DFT results

formula	symmetry	method	result
WNi2Cu	#123	DFT-LDA	unit cell volume 46.27 Å³; number of atoms in the cell 4; volume per atom 11.57 Å³
RbK2ZrF7	#8	r²SCAN	volume of the unit cell 402.4 Å³; number of formula units Z 2; volume per atom 18.29 Å³
LiCd2AlTe4	#82	HSE	cell volume V 517.6 Å³; number of atoms in the cell 16; volume per atom 32.35 Å³
HgHfCl6	#148	r2SCAN+D3(BJ)-ATM	unit cell volume (hexagonal axes, Z = 3) 603.1 Å³; volume per atom 25.13 Å³